Computed values

According to r2SCAN+rVV10, MgInBi (space group Pnma) has a states at Fermi level with spin-orbit coupling of 0.19 per eV per atom. At the r²SCAN level, orthorhombic ZrPtAu (space group Cmcm) shows a states at Fermi level with spin-orbit coupling of 0.33 per eV per atom. According to r2SCAN+rVV10, Y5Si2Te2 (space group Cmce) has a states at Fermi level with spin-orbit coupling of 0.61 per eV per atom. According to r2SCAN+rVV10, rhombohedral Rb4Np3HfS8 (space group R-3m) has a states at Fermi level with spin-orbit coupling of 0.24 per eV per atom. According to r²SCAN, tetragonal Ba2PdAu3Ge4 (space group P-4m2) has a states at Fermi level with spin-orbit coupling of 0.50 per eV per atom. At the r2SCAN+rVV10 level, orthorhombic Sc4Bi3As (space group Cmmm) shows a states at Fermi level with spin-orbit coupling of 0.17 per eV per atom. According to r2SCAN+rVV10, monoclinic BaPt2BiSb (space group P2_1/m) has a states at Fermi level with spin-orbit coupling of 0.49 per eV per atom. According to r²SCAN, tetragonal Ta2NbMo (space group P4/mmm) has a states at Fermi level with spin-orbit coupling of 1.09 per eV per atom. At the r²SCAN level, hexagonal Ta2Cr3Cu (space group P6_3/mmc) shows a states at Fermi level with spin-orbit coupling of 0.92 per eV per atom and a cohesive energy with spin-orbit coupling of 4.79 eV/atom. According to r²SCAN, orthorhombic La3SnO6 (space group Cmc2_1) has a states at Fermi level with spin-orbit coupling of 0.08 per eV per atom. At the r²SCAN level, orthorhombic Y2Ru2Ir3B4 (space group Fmmm) shows a states at Fermi level with spin-orbit coupling of 0.54 per eV per atom and a cohesive energy with spin-orbit coupling of 6.60 eV/atom.